Cs<sub>2</sub>KRbTe<sub>2</sub> in P-4m2, no. 115 was studied in MACE-MPA-0 (machine-learned potential), where its unit cell volume equals 326.2 Å³ and its number of atoms in the cell equals 6. Ta<sub>4</sub>MoC<sub>5</sub> in R-3m, no. 166 was studied in SevenNet-l3i5 (machine-learned potential), where its unit-cell volume (hexagonal axes) equals 332.7 Å³ and its number of formula units Z equals 3. AlB<sub>3</sub>C<sub>3</sub> in Pnma, no. 62 was studied in r²SCAN, where its conventional cell volume (Z = 4) equals 274.4 Å³. RbTlPdF3Br in Pm was studied in vdW-DF, where its unit cell volume (Z = 1) equals 173.9 Å³ and its volume per atom equals 24.84 Å³. SbCNCl6 in Cm was studied in r²SCAN+D4, where its unit-cell volume (18 atoms) equals 569.7 Å³. TeSe<sub>2</sub> in R-3m, no. 166 was studied in rev-vdW-DF2, where its conventional cell volume (hexagonal axes, 9 atoms) equals 251.0 Å³ and its volume per atom equals 27.89 Å³. CdTe in Pbca was studied in r²SCAN+rVV10, where its volume of the conventional unit cell equals 559.0 Å³ and its number of formula units Z equals 8. Within r²SCAN, CaZn<sub>4</sub>Ga<sub>3</sub> in P4/mmm, no. 123 is found to have a volume of the unit cell (8 atoms) of 145.4 Å³. high-pressure clinoenstatite (MgSiO3) in C2/c was studied in r²SCAN, where its conventional cell volume equals 403.6 Å³, its number of atoms in the cell equals 40 and its volume per atom equals 10.09 Å³. Within r²SCAN+SOC, ScIrZn<sub>2</sub> in I4/mmm, no. 139 is found to have a volume of the conventional unit cell (8 atoms) of 121.0 Å³ and a volume per atom of 15.12 Å³. Within GGA-PBEsol, MgInAsSe in R3m, no. 160 is found to have a cell volume V (hexagonal axes) of 329.4 Å³ and a number of atoms in the cell of 12. Mn<sub>5</sub>FeSn<sub>2</sub> in Amm2, no. 38 was studied in PET-OMat-S (machine-learned potential), where its cell volume V (Z = 2) equals 209.2 Å³ and its volume per atom equals 13.07 Å³. Within r²SCAN+rVV10, Bi<sub>2</sub>O<sub>3</sub> in Pnma, no. 62 is found to have a unit cell volume of 331.0 Å³ and a number of formula units Z of 4. SnI<sub>4</sub> in P-43m, no. 215 was studied in r²SCAN+rVV10, where its conventional cell volume equals 225.2 Å³ and its number of atoms in the cell equals 5. Within GGA-PBEsol, D019 Ti<sub>3</sub>Ga in P6<sub>3</sub>/mmc, no. 194 is found to have a unit cell volume (Z = 2) of 126.1 Å³. Cu<sub>2</sub>TeSe in P-4m2, no. 115 was studied in r²SCAN, where its volume of the unit cell equals 89.44 Å³, its number of atoms in the cell equals 4 and its volume per atom equals 22.36 Å³. Within PET-OMat-S (machine-learned potential), NiRhF<sub>6</sub> in R-3, no. 148 is found to have a unit-cell volume (hexagonal axes, Z = 3) of 303.2 Å³ and a volume per atom of 12.63 Å³. Chevrel-phase LaMo<sub>6</sub>S<sub>8</sub> was studied in GGA-PBE, where its volume of the unit cell (hexagonal axes, Z = 3) equals 846.9 Å³. Within r²SCAN, RbInTe<sub>2</sub> in I-42d, no. 122 is found to have a unit cell volume (Z = 4) of 675.0 Å³ and a volume per atom of 42.19 Å³. CaMgSi in Pnma, no. 62 was studied in PET-MAD-S 1.6 (machine-learned potential), where its unit cell volume (Z = 4) equals 273.4 Å³ and its volume per atom equals 22.78 Å³. Within GGA-PBEsol, Sc2CoRu2Ir in C2/m is found to have a unit cell volume (Z = 2) of 182.7 Å³. Within r²SCAN, Sc3AlCrN5 in Cm is found to have a unit cell volume (320 atoms) of 3411 Å³. antiperovskite CdCNi3 in Pm-3m was studied in GGA-PBE, where its unit cell volume equals 57.53 Å³, its number of atoms in the cell equals 5 and its volume per atom equals 11.51 Å³. InAl2BN4 in P3m1 was studied in LDA, where its volume of the unit cell (8 atoms) equals 82.31 Å³. Within r²SCAN, monoclinic ULi$_2$Br$_6$ in No. 12 is found to have a volume of the conventional unit cell of 536.0 Å³ and a number of formula units Z of 2. Within r²SCAN, Mg<sub>4</sub>SnSe<sub>2</sub>Te<sub>3</sub> in R3m, no. 160 is found to have a volume of the conventional unit cell (hexagonal axes, 30 atoms) of 756.7 Å³. Within GGA-PBEsol, SnGe<sub>2</sub> in C2/m, no. 12 is found to have a unit-cell volume (12 atoms) of 318.5 Å³ and a volume per atom of 26.55 Å³. Within r²SCAN, CaFe<sub>2</sub>S<sub>4</sub> in P4/nbm, no. 125 is found to have a volume of the unit cell of 298.6 Å³, a number of atoms in the cell of 14 and a volume per atom of 21.33 Å³. Within r²SCAN, ZnTiN2 in Pna21 is found to have a cell volume of 191.4 Å³ and a number of atoms in the cell of 16. Mg2NiIr3Sn4 in P-4m2 was studied in r²SCAN, where its volume of the conventional unit cell equals 199.1 Å³, its number of atoms in the cell equals 10 and its volume per atom equals 19.91 Å³. Within r²SCAN+rVV10, NaBaSb in P-62m, no. 189 is found to have a conventional cell volume (9 atoms) of 314.2 Å³ and a volume per atom of 34.91 Å³. ZrVCu<sub>2</sub>Ge<sub>4</sub> in P4mm, no. 99 was studied in GGA-PBEsol, where its conventional cell volume (8 atoms) equals 119.2 Å³.